Simulation summary

* tetragonal In2GeSe (space group I-42d), (001) facet: DFT-r2SCAN surface formation energy 0.6 J/m2
* tetragonal SnGe25Si14 (space group P-4), (101) facet: DFT-r2SCAN surface formation energy 1.3 J/m2
* tetragonal GaAl4Sb5 (space group I-4m2), (100) facet, 8.7 Å slab: SCAN (remark: doubtful: it includes the strain energy of another functional's geometry) surface formation energy 0.7 J/m2
* half-Heusler YPtSb, (210) facet: DFT-r2SCAN surface formation energy 1.3 J/m2
* tetragonal SrMg4In8 (space group I4/mmm), (101) facet: DFT-r2SCAN surface formation energy 0.5 J/m2
* rhombohedral Sc6IrO12 (space group R-3), (0001) facet: DFT-r2SCAN surface formation energy 0.9 J/m2
* rhombohedral Ba4SiGe (space group R-3m), (11-20) facet, 13.9 Å slab: r2SCAN+D3(BJ)+SOC (remark: doubtful: it includes the strain energy of another functional's geometry) surface formation energy 0.6 J/m2
* trigonal BaZn3(BO3)2F2 (space group P-3), (0001) facet, top layer half a layer of Ba, then F: DFT-r2SCAN surface formation energy 0.6 J/m2
* cubic CoCuAl2 (space group Fm-3m), (110) facet, 4.1 Å slab: DFT (LDA) (remark: doubtful: it includes the strain energy of another functional's geometry) surface formation energy 1.8 J/m2
* rhombohedral Pd2CuSn4 (space group R-3m), (10-11) facet, 11.0 Å slab: vdW-DF3-opt1 (remark: doubtful: it includes the strain energy of another functional's geometry) surface formation energy 0.8 J/m2
* KNaLaTaO5 (space group P4/nmm), (111) surface: DFT-r2SCAN surface formation energy 0.7 J/m2
* monoclinic ZnSe2O5 (space group C2/c), (010) facet, top layer 2 O, then ZnO: DFT-r2SCAN surface formation energy 0.3 J/m2